Computed values

| Crystal | Symmetry | Theory | Remark | Spin moment of Co [μB] |
|---|---|---|---|---|
| CoCO3 | R-3c | revPBE+D3 | D3 may have made this false | 2.49 |